DFT results

Ba3PdPt2Mn3Ga3 (Cm); HSE12s (remark: doubtful: it includes the strain energy of another functional's geometry); ΔH_mix relative to BaPdMnGa (R3m) and BaPtMnGa (R3m): 0.887 meV/atom